DFT results

Free carriers (electrons) in Ba4Au2AsP [P2/m] was studied in HSE06+SOC, where its Seebeck coefficient at 600 K (doping 1e+18 per cm³) equals -541 μV/K, its Seebeck coefficient at 600 K (doping 1e+19 per cm³) equals -346 μV/K, its Seebeck coefficient at 600 K (doping 1e+20 per cm³) equals -166 μV/K and its Seebeck coefficient at 600 K (doping 1e+21 per cm³) equals -54 μV/K.
Within r2SCAN+SOC, holes in the valence band of InTa3O9 [P2_1/m] is found to have a Seebeck coefficient at 600 K (doping 1e+18 per cm³) of 807 μV/K, a Seebeck coefficient at 600 K (doping 1e+19 per cm³) of 608 μV/K, a Seebeck coefficient at 600 K (doping 1e+20 per cm³) of 410 μV/K and a Seebeck coefficient at 600 K (doping 1e+21 per cm³) of 216 μV/K.
Holes in the valence band of Rb2AgVS4 [Fddd] was studied in HSE06+SOC, where its Seebeck coefficient at 600 K (doping 1e+18 per cm³) equals 712 μV/K, its Seebeck coefficient at 600 K (doping 1e+19 per cm³) equals 514 μV/K, its Seebeck coefficient at 600 K (doping 1e+20 per cm³) equals 318 μV/K and its Seebeck coefficient at 600 K (doping 1e+21 per cm³) equals 141 μV/K.
Electrons in K2CuTaSe4 [Fddd] was studied in HSE06+SOC, where its Seebeck coefficient at 600 K (doping 1e+18 per cm³) equals -727 μV/K, its Seebeck coefficient at 600 K (doping 1e+19 per cm³) equals -528 μV/K, its Seebeck coefficient at 600 K (doping 1e+20 per cm³) equals -330 μV/K and its Seebeck coefficient at 600 K (doping 1e+21 per cm³) equals -134 μV/K.